DFT results

hexagonal Zr2GaN in P63/mmc by r²SCAN => root-mean-square Fermi velocity 5.36 10⁵ m/s, plasma frequency along a 4.16 eV, plasma frequency along b 4.16 eV, plasma frequency along c 3.42 eV